DFT results

Formula  Symmetry  Case  Method  Remark  Seebeck coefficient at 600 K and a carrier concentration of 1e+18 cm⁻³ [uV/K]  Seebeck coefficient at 600 K and a carrier concentration of 1e+19 cm⁻³ [uV/K]  Seebeck coefficient at 600 K and a carrier concentration of 1e+20 cm⁻³ [uV/K]  Seebeck coefficient at 600 K and a carrier concentration of 1e+21 cm⁻³ [uV/K]
IrSbAs  P21/c, monoclinic  hole carriers  r2SCAN+SOC  The undoped crystal's own electrons and holes change the coefficient by 10 μV/K or more up to 10¹⁸ per cm³ at 900 K, and the second set's often at heavier doping and lower temperature too. Those values hang on the gap, and on giving electrons and holes the same relaxation time. r2SCAN usually makes a gap too narrow. HSE06 gives these bands a gap of 1.22 eV  652  454  264  109